First-principles data

| compound | space group | system | functional | remark | result |
|---|---|---|---|---|---|
| YGaCO | R-3m | - | DFT (PBEsol) | - | Θ$_{D}$ (elastic) 573.9 K |
| Bi$_{2}$Ag$_{9}$Ca | R-3m | - | DFT (r2SCAN) | - | DOS at E$_{F}$ with SOC 0.44 per eV per atom |
| AlInAg$_{2}$Te$_{4}$ | I-4 | tellurium-site fluorine (FTe) | r2SCAN+rVV10 with HSE06 band edges | further charges may be stable | 0–0 transition energy for hole capture starting from charge state 0 0.77 eV; reorganisation energy λ for hole capture by a centre of charge 0 0.48 eV; mean phonon energy ħω for hole capture at q = 0 14 meV; Huang–Rhys factor (lower bound) for hole capture in the 0 charge state 34.7; crossing-point barrier for nonradiative multiphonon hole capture by the center in charge state 0 0.04 eV |
| K4Pu3TiSe8 | R-3m | - | r2SCAN+rVV10 | - | net magnetic moment μ 1.00 μB/atom |
| Nb5Ge3 | I4/mcm | +0.5% biaxial strain in the (100) plane | hybrid DFT (HSE06) | - | volume per atom 16.7 Å^3/atom |
| SeF | P1 | - | r2SCAN+rVV10 | - | elastic stiffness constant C$_{44}$ 4.6 GPa; elastic stiffness constant C$_{55}$ 10.4 GPa; elastic stiffness constant C$_{66}$ 9.7 GPa; elastic stiffness constant C$_{14}$ 1.2 GPa; elastic stiffness constant C$_{15}$ -2.2 GPa; elastic stiffness constant C$_{16}$ -0.4 GPa |
| BaPt2Sn2 | C2/m | - | DFT (r2SCAN) | - | ⟨V$_{Bader}$⟩(Ba) 26.9 Å3; ⟨V$_{Bader}$⟩(Pt) 26.0 Å3; ⟨V$_{Bader}$⟩(Sn) 24.5 Å3 |
| In$_{2}$Y$_{2}$Se | R-3m | - | DFT (r2SCAN) | - | ΔE$_{f}$ -0.93 eV per atom |
| tetragonal germanium dioxide | - | complex formed by germanium-site silicon and a missing oxygen atom (SiGe–VO) | DFT (r2SCAN) | - | E$_{bind}$ for Si$_\text{Ge}^{0}$ + v$_\text{O}^{2+}$ ⇌ (Si$_\text{Ge}$–v$_\text{O}$)$^{2+}$ (isolated defects minus complex) 0.25 eV; E$_{bind}$ for Si$_\text{Ge}^{0}$ + v$_\text{O}^{0}$ ⇌ (Si$_\text{Ge}$–v$_\text{O}$)$^{0}$ (isolated defects minus complex) 0.11 eV |
| Mg$_{4}$SrSi$_{2}$ | P4$_{2}$/mnm | - | DFT (r2SCAN) | - | density of states at the Fermi level 0.33 per eV per atom |
| LaYO3 | C2 | - | DFT (r2SCAN) | signs depend on the cell's orientation | Pockels coefficient r$_{32}$ -0.49 pm/V; Pockels coefficient r$_{22}$ -0.36 pm/V; Pockels coefficient r$_{61}$ 0.31 pm/V; Pockels coefficient r$_{12}$ 0.25 pm/V; Pockels coefficient r$_{43}$ -0.15 pm/V; Pockels coefficient r$_{41}$ 0.12 pm/V |
| Nb (100) [Im-3m] grown on ErAs (100) [Fm-3m] | - | - | r2SCAN+rVV10 | - | work of separation 2.28 J m-2; d$_{min}$ (film–substrate) 2.69 Å; ΔΦ (Nb relative to ErAs) -0.14 eV |
| film of Pd$_{2}$Si on AlGaSb$_{2}$ (110) | - | - | r2SCAN with HSE06 band edges | this method failed a lab check: a barrier's change between two contacts on one III–V crystal; this method failed a lab check: a barrier's change between two nitrides or other such compounds on Si or Ge | n-SBH 0.49 eV; p-SBH 0.36 eV |
| rhombohedral Sc$_{4}$Pd$_{2}$ZnGa | R-3m | - | DFT (r2SCAN) | - | magnitude of e²qQ/h at the Zn site 0.813 MHz; highest Zn NQR frequency 0.244 MHz; principal component of the electric field gradient at the gallium site 0.11 ×10²¹ V/m²; η$_{Q}$(Ga) 0.00; magnitude of e²qQ/h at the Ga site 0.442 MHz; highest Ga NQR frequency 0.221 MHz |
| Au$_{3}$AgBa$_{4}$ | Pm | - | DFT (r2SCAN) | - | average partial charge on barium by Bader partitioning 1.17 e; average partial charge on silver by Bader partitioning -0.93 e; average partial charge on gold by Bader partitioning -1.25 e |
| α-Sr3(PO4)2 | R-3m | F on O's site, site 6c at 0 0 0.33, in the growth that favours it most | r2SCAN with HSE06 band edges | further charges may be stable | formation energy (E$_{F}$ = E$_{g}$/2) 1.58 eV |